| compound | symmetry | system | method | result |
|---|---|---|---|---|
| Ir2TiCa | P4/mmm, no. 123 | - | MACE-MPA-0 (machine-learned potential) | lowest zone-center optical phonon frequency (negative if imaginary) 72.74 cm-1 |
| Ga2ZrHf5N2 | Amm2, no. 38 | - | PET-MAD-S 1.6 (machine-learned potential) | lowest zone-center optical phonon frequency (negative if imaginary) 76.74 cm-1 |
| InIrO4 | I41md, no. 109 | - | HSE06 | lowest zone-center optical phonon frequency (negative if imaginary) 106.7 cm-1 |
| Cu2Co2PtNi | P4/mmm | - | EAM (force field) | lowest zone-center optical phonon frequency (negative if imaginary) 77.05 cm-1 |
| Co2CaSi2 | I4/mmm, no. 139 | under biaxial strain of +1.2% in the (001) plane | PBEsol | lowest zone-center optical phonon frequency (negative if imaginary) 211.2 cm-1 |
| Bi2Te2O7 | C2/m | +2% uniaxial strain along [100], other dimensions held | r²SCAN | lowest zone-center optical phonon frequency (negative if imaginary) -55.41 cm-1; mean high-frequency relative permittivity 4.668; direction-averaged n(0) 2.160 |
| CdZn3Sr2O6 | C2, no. 5 | - | HISS+SOC | lowest zone-center optical phonon frequency (negative if imaginary) 42.14 cm-1 |
| PtSrBr6 | R-3, no. 148 | - | PBEsol | lowest zone-center optical phonon frequency (negative if imaginary) 51.40 cm-1; mean high-frequency relative permittivity 5.515; direction-averaged n(0) 2.348 |
| ZrS2Br2 | C2/m | - | r²SCAN+D3(BJ)-ATM | lowest zone-center optical phonon frequency (negative if imaginary) 62.09 cm-1; mean high-frequency relative permittivity 4.729; direction-averaged n(0) 2.175 |
| Al5Ir4Pt | P4/m, no. 83 | - | PET-OMat-S (machine-learned potential) | lowest zone-center optical phonon frequency (negative if imaginary) 75.08 cm-1 |
| Al3BNP3 | Cm, no. 8 | 4 GPa | PBEsol | lowest zone-center optical phonon frequency (negative if imaginary) 86.12 cm-1 |
| InCdRhIr | F-43m, no. 216 | - | HSE06 | lowest zone-center optical phonon frequency (negative if imaginary) 140.1 cm-1 |